r2SCAN predicts that Sc2HfTiP4 [P2/m] has a centroid of the occupied P 3p PDOS (EF = 0) of -3.69 eV.
r2SCAN gives Pd12Sr [I4/mmm] an ε1 at 633 nm of -7.9 and an imaginary permittivity ε″ at 633 nm of 19.
r²SCAN+rVV10 gives C10H12N2OS2 [P-1] a mh* at 26° from [1−10] of 0.96 m0 and a mh* at 20° from [110] of 5.2 m0.
r²SCAN+rVV10 predicts that a cubic RuAl(110)/rhombohedral CuInO2(01-12) junction (remark: this method failed a lab check: work of separation) has an interfacial work of separation of 1.97 J/m^2.
HSE06+SOC gives a GaAsP (P fraction 0.5)/AlAsP (P fraction 0.625) heterostructure grown on AlAs0.375P0.625(001) a conduction band lineup (AlAs0.375P0.625 measured from GaAs0.5P0.5) of -0.579 eV, a valence band lineup (GaAs0.5P0.5 measured from AlAs0.375P0.625) of 0.647 eV, a computed energy gap of GaAs0.5P0.5 of 2.010 eV and a computed energy gap of AlAs0.375P0.625 of 2.078 eV.
r²SCAN+SOC predicts that Ni2Rh4Zn [C2/m] has a κ (magnetic hardness) of 1.29, a BH_max limit of 44 kJ/m³ and a magnetic polarization J (spin only) of 0.47 T.
r2SCAN predicts that MgAgAs-type NiErSb has an energy separation ΔE to the next valence band of 0.00 eV.
r²SCAN+U gives Mn4SrO8 [R-3m] a ΔEf of -2.12 eV per atom.
r²SCAN+SOC predicts that holes in BaZnGe [P63/mmc] (remark: The undoped crystal's own electrons and holes change the coefficient by 10 μV/K or more up to 10²¹ per cm³ at 300 K, up to 10²¹ at 600 K and up to 10²¹ at 900 K, and the second set's often at heavier doping and lower temperature too. Those values, of which some even have their sign reversed, hang on the overlap, and on giving electrons and holes the same relaxation time. r2SCAN can close a real gap. HSE06 gives these bands no gap) has a Seebeck coefficient at 600 K and a carrier concentration of 1e+21 cm⁻³ of 15 μV K⁻¹.
r2SCAN predicts that CoSi64 [R-3m] has a volume of 19.9 A^3/atom.
r2SCAN predicts that PtPd6Ba2Si [C2/m] has a mean Bader atomic volume of barium of 25.5 Å³, a mean Bader atomic volume of palladium of 20.9 Å³, a mean Bader atomic volume of platinum of 25.1 Å³ and a mean Bader atomic volume of silicon of 12.4 Å³.
HSE06 predicts that substitutional magnesium on the yttrium site in yttrium oxyfluoride [Pnma] (remark: further charges may be stable) has a transition level ε(0/−) measured from the VBM of 0.83 eV and a transition level ε(0/−) measured down from the CBM of 5.83 eV.